Calculations on CuNi2Ru in P-6m2 (-0.5% equibiaxial strain in (11-20)) with PET-OMat-S (machine-learned potential) yield a strain energy E_s of 0.566 meV/atom and a mean biaxial stress (tension positive) of -1.532 GPa.
With r2SCAN+D4, we obtain for HgMg2Te5Zn2 in R3m (shear strain of +2.25% between the [0001] and [11-20] directions) a strain energy E_s of 0.677 meV/atom and a τ of 0.305 GPa.
With DFT-PBEsol, we obtain for Ca3SnF2 in Cmcm (+0.8% biaxial strain in the (001) plane) a strain energy E_s of 0.688 meV/atom and a mean biaxial stress (tension positive) of 0.611 GPa.
Calculations on O15SrV10 in Cmce (uniaxially strained by +3% along [010], zero transverse strain) with MACE-MPA-0 (machine-learned potential) (remark: doubtful: it relaxed to a cell whose proportions differ from the given one's by over 8%) yield a strain energy E_s of 7.149 meV/atom and a uniaxial normal stress (compression negative) of 6.579 GPa.
Calculations on CsF5K2Rb2 in C2/m (-1% [001] uniaxial strain) with PET-OMat-S (machine-learned potential) yield a strain energy E_s of 0.230 meV/atom and a uniaxial normal stress (compression negative) of -0.302 GPa.
Calculations on Ag5MgSr in I-4m2 (-1% equibiaxial strain in (001)) with PET-MAD-S 1.6 (machine-learned potential) yield a strain energy E_s of 1.686 meV/atom and a mean biaxial stress (tension positive) of -1.310 GPa.
With vdW-DF2, we obtain for CaO3Sb in R-3 (shear strain of +4.5% between the [11-20] and [0001] directions) a strain energy E_s of 4.174 meV/atom and a τ of 1.905 GPa.
With DFT-PBEsol, we obtain for HgO2Rb2 in I4/mmm (-3% equibiaxial strain in (110)) a strain energy E_s of 11.91 meV/atom and a mean biaxial stress (tension positive) of -2.717 GPa.